Computed values

At the r2SCAN level, cubic perovskite SrFeO3 in Pm-3m shows a D_calc of 5.66 g/cm³, a decomposition energy (negative if stable) of -16 meV atom⁻¹, an atomisation energy per atom of 5.28 eV atom⁻¹ and a density of states at the Fermi energy of 0.17 per eV per atom. Measurements on SrFeO3 (Pm-3m) find a density of 5.488 g/cm³ (perovskite, from unit-cell volume).
At the r2SCAN level, CoIr2Al3 in P4/mmm shows an average Co Bader charge of -1.75 e, an average Ir Bader charge of -2.38 e and an average Al Bader charge of 2.17 e.
According to r2SCAN+rVV10, Ba2SrCaSb2O in Immm (at 300 K) has a v_median of heat carriers along the axis of smallest κ of 1.6 km/s and a median heat-carrier lifetime in the least thermally conductive direction of 18 ps.
At the r2SCAN level, tetragonal molybdenum manganese silicide (Mo4MnSi3) in I4/mcm shows a magnitude of the Mn quadrupole coupling constant of 33.0 MHz and a highest NQR transition frequency for Mn of 9.90 MHz.